TiZrNi₂ (Amm2)
functional: vdW-DF-cx
unit-cell volume: 119.0 Å³
number of atoms in the cell: 8
volume per atom: 14.87 Å³

LiAg2Cl3 (Cmcm)
functional: LDA
conventional cell volume: 440.6 Å³
number of atoms in the cell: 24

Y₄SnSbS₂ (P2/m)
functional: r2SCAN
cell volume: 204.8 Å³
number of formula units Z: 1

SrH₄O₂BrCl (Cm)
functional: vdW-DF-C09
cell volume V (18 atoms): 297.9 Å³
volume per atom: 16.55 Å³